First-principles data

[r2SCAN+rVV10] BaLaCuTeSe2 (Pnma, No. 62): Bader volume averaged over Ba sites = 26.4 Å^3, Bader volume averaged over La sites = 22.5 Å^3, Bader volume averaged over Cu sites = 15.2 Å^3, Bader volume averaged over Te sites = 39.9 Å^3, Bader volume averaged over Se sites = 31.7 Å^3
[r²SCAN] TiMoMn2 (Fm-3m, No. 225): mass density = 8.12 g/cm^3, cohesive energy = 4.22 eV/atom, DOS at the Fermi level = 0.30 per eV per atom